With r²SCAN, we obtain for Ca<sub>8</sub>LaPd<sub>6</sub> (R-3) a states at the Fermi level of 0.34 per eV per atom.
With HSE, we obtain for In<sub>2</sub>BiSbS<sub>6</sub> (Pmn2<sub>1</sub>) (+1.5% equibiaxial strain in (100)) (remark: without LO-TO splitting) a top optical phonon of 343 cm-1.
With SevenNet-0 (machine-learned potential), we obtain for HfMoGe (Pnma) (-1% equibiaxial strain in (010)) a lowest optical phonon at the zone centre (negative if imaginary) of 61.13 cm⁻¹.
With HSE06+SOC, we obtain for p-type conduction in lithium hexafluoroaurate (R-3) (remark: The holes are so heavy that they may hop rather than move in bands, which the calculation assumes) a highest power factor over relaxation time (300 K) of 15 ×10¹⁰ W/(m K² s), a highest power factor over relaxation time (600 K) of 13 ×10¹⁰ W/(m K² s) and a highest power factor over relaxation time (900 K) of 11 ×10¹⁰ W/(m K² s).
With r²SCAN, we obtain for WP<sub>2</sub> on an AlN(000-1) substrate an interface energy of 2.45 J/m².
With r²SCAN, we obtain for CaGd<sub>2</sub>O<sub>4</sub> (Fd-3m) (temperature: 300 K) a median free path (heat carriers) of 150 nm, a median speed (heat carriers) of 2.6 km/s and a median lifetime (heat carriers) of 51 ps.
With r²SCAN+rVV10, we obtain for C<sub>21</sub>H<sub>25</sub>NO<sub>6</sub> (P1) an electron mass (at 8° from a) of 28 m_e.
Calculations on La6SnSe5 (C2/m) with r²SCAN+rVV10 yield an electrons per atom (filled shells, La 5d) of 2.1, an electrons per atom (filled shells, La 4f) of 0.2, a band centre from the Fermi level (filled shells, La 4f) of -2.16 eV, an electrons per atom (filled shells, Sn 5s) of 1.3, a band centre from the Fermi level (filled shells, Sn 5s) of -7.14 eV and an electrons per atom (filled shells, Sn 5p) of 3.0.
Calculations on a F dopant on an O site in minium (trilead tetraoxide) (8h position, fractional coordinates 0.09, 0.63, 0, at the chemical potentials of the compound's decomposition products) with r²SCAN with HSE06 band edges yield a formation energy with Fermi level at valence band top (charge +1) of -0.65 eV and a formation energy with Fermi level at valence band top (charge -1) of 2.83 eV.
With r²SCAN, we obtain for TlCuSc<sub>2</sub>S<sub>4</sub> (Cmcm) an electron mass (along a) of 0.40 m_e, an electron mass (along b) of 1.4 m_e and an electron mass (along c) of 2.3 m_e.
With r²SCAN+U, we obtain for Tl<sub>2</sub>HgPu<sub>3</sub>O<sub>12</sub> (P-1) an other spins edge below the valence band top of 0.05 eV and an other spins edge above the conduction band bottom of 0.12 eV.
Calculations on TiTc<sub>4</sub>Al (Cmmm) with r²SCAN yield a colour CIELAB (L*) of 82, a colour CIELAB (a*) of 1, a colour CIELAB (b*) of -4 and a colour CIELAB (C*) of 4.
With a dielectric-dependent hybrid+SOC, we obtain for the AgTaO<sub>3</sub>/Ba<sub>0.5</sub>Pb<sub>0.5</sub>Ti<sub>0.25</sub>Ge<sub>0.75</sub>O<sub>3</sub> interface on PbTiO<sub>3</sub>(001) a hole barrier from the first layer into the second of -0.217 eV, a calculated first layer's gap of 3.33 eV and a calculated second layer's gap of 2.74 eV.
Calculations on a (100)-oriented surface of FeCoPt (I4mm) (6.7 Å thick film) with r²SCAN (remark: doubtful: it includes the strain energy of another functional's geometry) yield a surface energy of 2.19 J/m2.
Calculations on VRhZn (P4/nmm) with r²SCAN yield a states at the Fermi level per eV per atom of its element (V 3d) of 0.89, a states at the Fermi level per eV per atom of its element (Rh 4d) of 0.37 and a states at the Fermi level per eV per atom of its element (Zn 3d) of 0.003.
Calculations on C<sub>13</sub>H<sub>10</sub>N<sub>2</sub>O<sub>3</sub> (P-1) with r²SCAN+rVV10 yield a mean Bader basin volume (C) of 10.0 Å³, a mean Bader basin volume (H) of 5.5 Å³, a mean Bader basin volume (O) of 16.5 Å³ and a mean Bader basin volume (N) of 10.7 Å³.
Calculations on a (100)-oriented surface of GeAs<sub>4</sub>S<sub>8</sub> (F-43m) (outermost layer As<sub>2</sub>S<sub>4</sub>, subsurface Ge, from the bulk band edges) with r²SCAN yield a surface ionization energy of 5.52 eV.
With r²SCAN, we obtain for MgTaCo<sub>2</sub> (Fm-3m) a reflectance (450 nm) of 55 %, a reflectance (550 nm) of 53 %, a reflectance (633 nm) of 51 % and a reflectance (650 nm) of 51 %.
Calculations on a MnZr gate on Al<sub>2</sub>O<sub>3</sub> with r²SCAN (remark: a learned potential made the glass; this method failed a lab check: effective work function on HfO₂) yield an effective work function of 3.605 eV.
Calculations on HfZrFeSi<sub>2</sub> (C2/m) with r²SCAN yield a field gradient Vzz (Hf) of 6.73 ×10²¹ V/m², a field gradient's asymmetry (Hf) of 0.93, a quadrupole coupling size (Hf) of 548 MHz, a highest NQR line (Hf) of 107 MHz, a field gradient Vzz (Zr) of 4.11 ×10²¹ V/m² and a field gradient's asymmetry (Zr) of 0.57.
Calculations on CrCo<sub>2</sub>Ge (P4/mmm) with r²SCAN yield a density of states within about 0.2 eV of the Fermi level of 0.407 states/eV per atom, a mean Fermi velocity of 3.022 10⁵ m/s, a spin polarisation near the Fermi level of 88.04 % and a largest spin moment on one atom of 2.166 μB.
Calculations on Fe<sub>2</sub>CoSn<sub>3</sub> (Cmmm) with r²SCAN yield an interband ε2 (3 eV) of 10 and an interband ε2 (5 eV) of 13.
With HSE, we obtain for Zr<sub>2</sub>N<sub>2</sub>Te (P-3m1) (+0.75% [11-20] uniaxial strain) a density of states within about 0.2 eV of the Fermi level of 0.070 states/eV per atom.
With r²SCAN, we obtain for Ni<sub>2</sub>RhS<sub>4</sub> (P-1) a field gradient Vzz (Ni) of -5.85 ×10²¹ V/m², a field gradient's asymmetry (Ni) of 0.26, a quadrupole coupling size (Ni) of 22.9 MHz, a highest NQR line (Ni) of 11.6 MHz, a field gradient Vzz (Rh) of -2.19 ×10²¹ V/m² and a field gradient's asymmetry (Rh) of 0.63.